DFT results

crystal  symmetry  case  functional  remark  result
Ga5Al2N7  Imm2  Imm2 order with 48% unlike pairs  GGA-PBEsol  -  formation energy per atom -0.87 eV atom⁻¹
monoclinic Ti2Ag4SeSTe4  Cm  -  r2SCAN+SOC  doubtful: the gap is so narrow that the bands may be inverted  directionally averaged hole effective mass (harmonic mean) 0.467 m_0
K3SnTe3  P21/c  -  r2SCAN+rVV10 shifted to the HSE06 gap  -  b-axis refractive index at 589 nm 2.70; n(589 nm) at 12° from c 2.72; refractive index n at 39° from [100] (λ = 589 nm) 3.56
Mg3Cd3S2Te4  P1  Sb substituting for Te (site 3 of 4), 1 in 12  r²SCAN  doubtful  substitution energy 2.00 eV
I4/mmm Ba2HfS4(101) on P-1 HfZrO4(110) [baddeleyite (110)]  -  -  r2SCAN+rVV10 with HSE06 band edges  -  valence band offset E_v(Ba2HfS4) − E_v(HfZrO4) 2.02 eV; conduction band offset E_c(Ba2HfS4) − E_c(HfZrO4) -1.72 eV
orthorhombic InNi2As  Pbcm  -  r²SCAN  -  width of the hyperbolic region 0.00 eV; average interband dielectric loss factor ε″ over the 800–2500 nm band 36
monoclinic NbTi5C3  C2/m  -  r²SCAN  -  theoretical density 5.10 g/cc; energy above the convex hull of competing phases 42 meV/atom; crystal binding energy relative to isolated atoms 6.57 eV atom⁻¹; N(E_F) 0.56 per eV per atom
rhombohedral In3O7P  R3m  -  r²SCAN  -  indium 5s occupation number per atom 0.5; centroid of the occupied In 5s PDOS (E_VBM = 0) -4.61 eV; indium 5p occupation number per atom 0.7; centroid of the occupied In 5p PDOS (E_VBM = 0) -3.11 eV; phosphorus 3p occupation number per atom 1.1; centroid of the occupied P 3p PDOS (E_VBM = 0) -4.68 eV
triclinic Al4Te3SeAt4  P1  under 1 GPa  HSE06+D3  -  calculated minimum direct energy gap 1.921 eV
rhombohedral InCd4Cu4Pd  R3m  -  r²SCAN  -  incompressibility 108 GPa
TiVGe  I4/mmm  -  GGA-PBEsol  -  V/N 14.6 A^3/atom
triclinic InZnF4  P1  -  r²SCAN  -  elastic constant C11 110 GPa; elastic constant C12 83.6 GPa; elastic constant C13 62.2 GPa; elastic constant C22 176 GPa; elastic constant C23 63.4 GPa; elastic constant C33 110 GPa
monoclinic HfAl2MgN4  Pc  -  HSEsol  -  calculated band gap 4.79 eV
PdTiP  -  (001) slab, thickness ≈ 11 Å, indices referred to the ordered cell  HSE  -  electronic DOS in a window of about ±0.2 eV centered on the Fermi energy 0.520 states/eV per atom
rhombohedral AuBa2N  R-3m  (11-20) surface plane, 6.0 Å thick layer  HSE12s+SOC  -  surface EA 2.29 eV
alpha-alumina  R-3c  Mg_{Al}-Ga_{Al} complex  HSE  some electrons of Ga_Al–Mg_Al(-3) may be the host's own; some electrons of Ga_Al(-2) may be the host's own  E_bind ((Ga_{Al}–Mg_{Al})^3- formed from Ga_{Al}^2- + Mg_{Al}^-, energy cost of separating the pair) -0.73 eV
orthorhombic SbNO2F6  Cmmm  under 2 GPa  DD-r2SCANH  -  threshold energy for strong absorption (10 per micrometer) 10.07 eV; reflectivity R(λ = 589 nm) 2.921 %; real refractive index (589 nm) 1.412; absorption index k at 589 nm 0.000; real refractive index (193 nm) 1.468; absorption index k at 193 nm 0.000
ScAlO3  R-3  on the lattice of GaAlO3  LDA  -  calculated minimum direct energy gap 4.753 eV
monoclinic Ga6InAs4Sb3  Cm  -  HSE  -  calculated minimum direct energy gap 0.394 eV
trigonal Ru3Sr6O14  P3  -  r²SCAN  -  V/N 15.5 A^3/atom
hexagonal K3As(0001)/rhombohedral MgPSe3(0001) stack  -  -  r2SCAN+rVV10  -  interface separation energy 0.458 J/m^2; shortest interfacial contact distance 3.24 Å; interface dipole (ID) -2.65 eV
AgGaTe2  I-42d  +3.6% shear strain between [100] and [001]  PBEsol+D3(BJ)  -  lowest optical-branch frequency at the BZ center (negative for an imaginary mode) 25.68 cm-1
orthorhombic Cr5C2Se  Cmmm  -  r²SCAN  -  formation energy per atom -0.03 eV atom⁻¹
K2LiInAs2  Cmce  -  r2SCAN+rVV10  -  F_vib(50 K) 27 meV/atom; F_vib(100 K) 23 meV/atom; F_vib(200 K) 1 meV/atom; F_vib(298 K) -32 meV/atom; F_vib(600 K) -177 meV/atom; F_vib(1000 K) -428 meV/atom